DFT results

When TaSi2C3 (P63mc) is calculated with DFT-PBEsol, the lowest Γ-point phonon frequency excluding acoustic modes (imaginary reported as negative) is 45.09 cm⁻¹, the phonon contribution to the basal-plane electrical resistivity at 300 K is 112.4 μΩ cm, the phonon-limited resistivity along the c axis at 300 K is 77.08 μΩ cm, the electron-phonon mass enhancement parameter λ is 0.640 and the electron mean free path at 300 K is 2.243 nm. We ran r2SCAN+rVV10 with HSE06 band edges on a LaCuO2(01-12)/YCuO2(11-20) junction and found that its valence band lineup (LaCuO2 measured from YCuO2) is -0.311 eV and its conduction band lineup (LaCuO2 measured from YCuO2) is -0.423 eV.